At the r2SCAN+U+rVV10 level, MnFeI4 (space group No. 112) shows a magnetisation of 0.051 T.